DFT results

formula & symmetry & method & result \\
\hline
orthorhombic lithium vanadyl arsenate & Pnma & r2SCAN+U & zz component of the Li electric-field-gradient tensor in its principal axis system -0.135 ×10²¹ V/m²; asymmetry parameter η of the Li EFG tensor 0.71; Li NQCC (absolute value) 0.131 MHz; highest-frequency Li NQR line 0.070 MHz; zz component of the V electric-field-gradient tensor in its principal axis system 7.38 ×10²¹ V/m²; asymmetry parameter η of the V EFG tensor 0.26 \\
orthorhombic Mg$_2$CoH$_4$ (magnesium cobalt hydride) & Cmcm & DFT (r2SCAN) & zz component of the Mg electric-field-gradient tensor in its principal axis system -2.00 ×10²¹ V/m²; asymmetry parameter η of the Mg EFG tensor 0.64; Mg NQCC (absolute value) 9.64 MHz; highest-frequency Mg NQR line 2.71 MHz; zz component of the Co electric-field-gradient tensor in its principal axis system -1.78 ×10²¹ V/m²; asymmetry parameter η of the Co EFG tensor 0.58 \\
monoclinic intermetallic CaLa$_2$ScBi$_4$ & P2/m & r2SCAN+rVV10 & zz component of the Ca electric-field-gradient tensor in its principal axis system 0.12 ×10²¹ V/m²; asymmetry parameter η of the Ca EFG tensor 0.29; Ca NQCC (absolute value) 0.121 MHz; highest-frequency Ca NQR line 0.026 MHz; zz component of the Sc electric-field-gradient tensor in its principal axis system -0.42 ×10²¹ V/m²; asymmetry parameter η of the Sc EFG tensor 0.35 \\
tetragonal Ca$_2$NbPt$_4$Ge$_3$ (calcium niobium platinum germanide) & P-4m2 & DFT (r2SCAN) & zz component of the Ca electric-field-gradient tensor in its principal axis system -0.86 ×10²¹ V/m²; asymmetry parameter η of the Ca EFG tensor 0.01; Ca NQCC (absolute value) 0.845 MHz; highest-frequency Ca NQR line 0.181 MHz; asymmetry parameter η of the Nb EFG tensor 0.00 \\